DFT results

Q: What does HSE06 give for RbSbP2S6 in P2_1, no. 4?
A: The computed band gap is 3.1 eV.